First-principles data

[the RPA on the bulk modulus (on r2SCAN's orbitals)] W2As3 in C2/m: bulk modulus in the random-phase approximation = 150 GPa